Simulation summary

orthorhombic MnCo₃ (Pmmm, orthorhombic) by MEAM (force field) → unit cell volume (4 atoms) 44.81 Å³
trigonal Sr₂NiCu₃Si₂ (P3m1, trigonal) by r2SCAN meta-GGA → volume of the conventional unit cell 153.6 Å³, number of atoms in the cell 8
CsRbI8 (Pc) by PET-OMat-S (machine-learned potential) → volume of the conventional unit cell 1044 Å³, number of formula units Z 2
monoclinic Bi₄Se₄ICl₃ (Pm, monoclinic) by r2SCAN meta-GGA → unit cell volume 380.2 Å³, number of atoms in the cell 12
orthorhombic TaNbP₂ (Imm2, orthorhombic) by r2SCAN meta-GGA → cell volume 126.7 Å³, number of formula units Z 2
cubic NbTa₂ (Fd3̄m, cubic) by r²SCAN+D3(BJ)-ATM → cell volume 447.5 Å³, number of atoms in the cell 24
monoclinic In₂Si₂O₇ (P2₁/c, monoclinic) by r²SCANh → volume of the conventional unit cell 259.2 Å³, number of atoms in the cell 22
tetragonal Sr₂CaAl₇ (P4̄m2, tetragonal) by MACE-MPA-0 (machine-learned potential) → volume of the unit cell 244.7 Å³, number of formula units Z 1
tetragonal Ho₁₁In₆Ge₄ (I4/mmm, tetragonal) by r2SCAN meta-GGA → unit cell volume (84 atoms) 2102 Å³
tetragonal Mg₃Pt₂Au (P4/mmm, tetragonal) by r2SCAN meta-GGA → conventional cell volume (6 atoms) 96.75 Å³
tetragonal NbW (P4/nmm, tetragonal) by GGA-PBEsol → conventional cell volume 65.85 Å³, number of atoms in the cell 4
CSi2 (C2/m) by MACE-MPA-0 (machine-learned potential) → volume of the unit cell 160.5 Å³, number of atoms in the cell 12
PdPtNi2 (P2/m) by GGA-PBEsol → unit cell volume 51.36 Å³, number of formula units Z 1
K2Hf2Br5Cl (Amm2) by MACE-MPA-0 (machine-learned potential) → unit-cell volume 628.9 Å³, number of atoms in the cell 20, volume per atom 31.44 Å³
cubic Fe₃Ni₁₃ (Im3̄m, cubic) by r2SCAN meta-GGA → unit-cell volume (Z = 2) 344.6 Å³, volume per atom 10.77 Å³
CsRbCd2P2 (P4mm) by r²SCAN+D4+SOC → cell volume 171.1 Å³, number of formula units Z 1, volume per atom 28.52 Å³
ZrNb6C2N5 (Imm2) by TM → cell volume (Z = 2) 308.8 Å³
hexagonal YNi₃GaBi (P6̄m2, hexagonal) by GGA-PBEsol → unit cell volume (6 atoms) 99.94 Å³, volume per atom 16.66 Å³
Cd2MgS3 (Imm2) by DFT-LDA → cell volume (Z = 2) 284.6 Å³
orthorhombic LaSBr (Pmn2₁, orthorhombic) by GGA-PBE → unit cell volume (6 atoms) 182.0 Å³
rhombohedral Na₄TlCl₄Br (R3̄m, rhombohedral) by PET-OMAD-S (machine-learned potential) → cell volume V (hexagonal axes, Z = 3) 738.9 Å³
hexagonal SrPdO₃ (P6₃mc, hexagonal) by r2SCAN meta-GGA → cell volume 139.3 Å³, number of formula units Z 2
trigonal CrWMo₂C₂N₂ (P3̄m1, trigonal) by GGA-PBEsol → cell volume 152.7 Å³, number of formula units Z 2
trigonal TiTa₂Mo₆ (P3̄1m, trigonal) by LAK → conventional cell volume 151.7 Å³, number of atoms in the cell 9, volume per atom 16.86 Å³
orthorhombic ZrTaTi₂Si₄ (Fmmm, orthorhombic) by GGA-PBEsol → unit-cell volume (32 atoms) 490.1 Å³, volume per atom 15.32 Å³
tetragonal TiNbIn (I4mm, tetragonal) by HSE03 → volume of the conventional unit cell (Z = 2) 112.2 Å³
tetragonal SiSn (P4₁22, tetragonal) by B1WC → cell volume V 210.3 Å³, number of atoms in the cell 8
monoclinic HfV₂N₃ (P2/c, monoclinic) by r2SCAN meta-GGA → volume of the conventional unit cell 121.2 Å³, number of formula units Z 2
TaNbO5 (Pm) by GGA-PBE → cell volume 98.73 Å³, number of atoms in the cell 7
rhombohedral COTe (R3m, rhombohedral) by DFT-LDA → cell volume V (hexagonal axes) 210.7 Å³, number of formula units Z 3
tetragonal Li₂Cu₂TiS₄ (I4̄2m, tetragonal) by PET-MAD-S 1.6 (machine-learned potential) → unit cell volume 340.3 Å³, number of atoms in the cell 18
triclinic W₅Re₂O₂₂ (P1̄, triclinic) by r²SCAN+U+rVV10 → unit-cell volume 391.8 Å³, number of formula units Z 1